SrCa2Se3 [No. 164], H interstitial
functional: r2SCAN+rVV10 with HSE06 band edges
(1-/1+) thermodynamic transition level above the valence band edge: 1.56 eV
(1-/1+) thermodynamic transition level below the conduction band edge: 1.41 eV